DFT results

Q: What does PBEsol give for DyLuNi2Ga4 (Amm2) (remark: not the ground state)?
A: The density of states within about 0.2 eV of the Fermi level is 1.264 states/eV per atom, the spin polarisation near the Fermi level is -66.72 % and the largest spin moment on one atom is 4.759 μB.